DFT results

orthorhombic AuKTe₂Zn (Cmme) was studied in r2SCAN+rVV10, where its E_above_hull equals 66 meV/atom, its cohesive energy of the solid equals 2.87 eV/atom, its mass per unit volume equals 5.89 g/cm³ and its DFT+SOC formation energy equals -0.569 eV/atom.
Within r2SCAN+U, monoclinic CuNb₂O₆ (C2) is found to have an E_above_hull of 32 meV/atom and a mass per unit volume of 5.74 g/cm³. Experiment gives CuNb2O6 (phase not stated) a density of 5.6 g/cm³.
Within r²SCAN, monoclinic Mg₂O₅Te (C2/c) is found to have an E_above_hull of 10 meV/atom, a cohesive energy of the solid of 4.60 eV/atom, a mass per unit volume of 4.80 g/cm³ and a DFT+SOC formation energy of -2.107 eV/atom.
Within r2SCAN+U, monoclinic Ag₂F₆NiSr (P2₁/c) is found to have an E_above_hull of 62 meV/atom and a mass per unit volume of 5.48 g/cm³.
monoclinic MgO₁₀P₂V₂ (C2/m) was studied in r2SCAN+U, where its E_above_hull equals 33 meV/atom and its mass per unit volume equals 3.16 g/cm³.
Cu3CdCl8 (C2/m) was studied in r2SCAN+U+rVV10, where its E_above_hull equals 31 meV/atom and its mass per unit volume equals 3.70 g/cm³.
Within r²SCAN, cubic CdF₈Rb₆ (Fm3̄m) is found to have an E_above_hull of 14 meV/atom, a cohesive energy of the solid of 3.65 eV/atom and a mass per unit volume of 3.78 g/cm³.
Within r²SCAN, Ba2LaAuO6 (Fm-3m) is found to have an E_above_hull of 14 meV/atom, a cohesive energy of the solid of 5.10 eV/atom, a mass per unit volume of 7.37 g/cm³ and a DFT+SOC formation energy of -2.279 eV/atom.
Within r2SCAN+rVV10, monoclinic AuBr₆Ce (C2/m) is found to have an E_above_hull of 90 meV/atom, a cohesive energy of the solid of 3.22 eV/atom, a mass per unit volume of 5.16 g/cm³ and a DFT+SOC formation energy of -1.087 eV/atom.
Within r2SCAN+rVV10, tetragonal AtOY (P4/nmm) is found to have an E_above_hull of 0.0 meV/atom, a mass per unit volume of 7.02 g/cm³ and a DFT+SOC formation energy of -2.836 eV/atom.
monoclinic Cl₂PdSe₂ (C2/m) was studied in r2SCAN+rVV10, where its E_above_hull equals 0.0 meV/atom, its cohesive energy of the solid equals 2.99 eV/atom and its mass per unit volume equals 4.94 g/cm³.
Within r²SCAN, monoclinic F₈Sr₂Zr (C2/m) is found to have an E_above_hull of 66 meV/atom, a cohesive energy of the solid of 5.61 eV/atom and a mass per unit volume of 4.71 g/cm³.
Within r²SCAN, UAmS3 (Pnma) (remark: Two compounds that might be among its lowest competing phases, U4Am11S22 (structure by analogy, space group C2/m, with 37 atoms in its primitive cell) and U2AmS5 (structure by analogy, space group Pna2_1, with 32 atoms in its primitive cell), went uncalculated, so the energy above the hull may be too low) is found to have an E_above_hull of 0.0 meV/atom.
Within r2SCAN+rVV10, hexagonal As₂Ba₃Na₃Sb (P6̄2m) is found to have an E_above_hull of 1 meV/atom, a cohesive energy of the solid of 3.19 eV/atom, a mass per unit volume of 4.44 g/cm³ and a DFT+SOC formation energy of -1.077 eV/atom.
hexagonal BrCs₃Mo₂O₇ (P6₃/mmc) was studied in r²SCAN, where its E_above_hull equals 0.0 meV/atom, its cohesive energy of the solid equals 4.88 eV/atom and its mass per unit volume equals 4.37 g/cm³.
TbDyCu2O4 (P-3m1) was studied in r²SCAN (remark: 4f levels left out), where its E_above_hull equals 24 meV/atom and its mass per unit volume equals 6.90 g/cm³.
Within r2SCAN+rVV10, TlAuZrSe3 (P21/m) is found to have an E_above_hull of 34 meV/atom, a cohesive energy of the solid of 4.29 eV/atom, a mass per unit volume of 8.10 g/cm³ and a DFT+SOC formation energy of -0.883 eV/atom.
tetragonal AsK₂Mg₂P (P4mm) was studied in r2SCAN+rVV10, where its E_above_hull equals 2 meV/atom, its cohesive energy of the solid equals 2.85 eV/atom and its mass per unit volume equals 2.53 g/cm³.
Within r²SCAN, monoclinic IO₇Sr₃ (Cm) is found to have an E_above_hull of 160 meV/atom, a cohesive energy of the solid of 4.33 eV/atom, a mass per unit volume of 4.89 g/cm³ and a DFT+SOC formation energy of -1.914 eV/atom.
orthorhombic Br₄HgK₂ (Pbam) was studied in r2SCAN+rVV10, where its E_above_hull equals 11 meV/atom, its cohesive energy of the solid equals 2.59 eV/atom, its mass per unit volume equals 4.34 g/cm³ and its DFT+SOC formation energy equals -1.364 eV/atom. Experiment gives Br4HgK2 (phase not stated) a formation enthalpy of -963.6 kJ/mol.
monoclinic Cl₈PaSr₂ (C2/m) was studied in r2SCAN+rVV10, where its E_above_hull equals 55 meV/atom, its cohesive energy of the solid equals 4.52 eV/atom, its mass per unit volume equals 3.52 g/cm³ and its DFT+SOC formation energy equals -2.586 eV/atom.
trigonal Br₆Li₂Pa (P3̄1m) was studied in r2SCAN+rVV10, where its E_above_hull equals 0.0 meV/atom, its cohesive energy of the solid equals 3.83 eV/atom, its mass per unit volume equals 4.66 g/cm³ and its DFT+SOC formation energy equals -1.717 eV/atom.
monoclinic Br₅LiU (C2/c) was studied in r2SCAN+U, where its E_above_hull equals 42 meV/atom and its mass per unit volume equals 4.15 g/cm³.
Within r2SCAN+U, tetragonal CuF₆Ni₂ (P4₂/mnm) is found to have an E_above_hull of 13 meV/atom and a mass per unit volume of 4.89 g/cm³.
Within r2SCAN+rVV10, triclinic C₁₄H₃₂I₄P₂Se₂ (P1̄) is found to have an E_above_hull of 30 meV/atom, a cohesive energy of the solid of 3.91 eV/atom, a mass per unit volume of 2.44 g/cm³ and a DFT+SOC formation energy of -0.190 eV/atom.
rhombohedral C₂HgNa₂O₆ (R3̄) was studied in r²SCAN, where its E_above_hull equals 15 meV/atom, its cohesive energy of the solid equals 4.65 eV/atom, its mass per unit volume equals 4.67 g/cm³ and its DFT+SOC formation energy equals -1.478 eV/atom.
LiMg2RuH7 (P63/mmc) was studied in r²SCAN, where its E_above_hull equals 0.0 meV/atom, its cohesive energy of the solid equals 2.93 eV/atom and its mass per unit volume equals 2.71 g/cm³.
Within r²SCAN, RaSrAm2O6 (P21/m) is found to have an E_above_hull of 30 meV/atom, a cohesive energy of the solid of 5.51 eV/atom, a mass per unit volume of 9.02 g/cm³ and a DFT+SOC formation energy of -3.108 eV/atom.
Within r2SCAN+rVV10, orthorhombic Cl₄K₂NaRb (Cmcm) is found to have an E_above_hull of 60 meV/atom, a cohesive energy of the solid of 3.32 eV/atom and a mass per unit volume of 2.21 g/cm³.
Within r2SCAN+rVV10, trigonal O₈OsTc₂ (P3̄m1) is found to have an E_above_hull of 92 meV/atom, a cohesive energy of the solid of 5.37 eV/atom, a mass per unit volume of 5.51 g/cm³ and a DFT+SOC formation energy of -1.316 eV/atom.
Within r2SCAN+rVV10, triclinic Br₁₂Cs₅Tl₂ (P1̄) is found to have an E_above_hull of 109 meV/atom, a cohesive energy of the solid of 2.67 eV/atom, a mass per unit volume of 4.23 g/cm³ and a DFT+SOC formation energy of -1.281 eV/atom.
Within r2SCAN+rVV10, Rb2AmCl6 (I4/m) is found to have an E_above_hull of 14 meV/atom, a cohesive energy of the solid of 3.51 eV/atom, a mass per unit volume of 3.87 g/cm³ and a DFT+SOC formation energy of -2.186 eV/atom.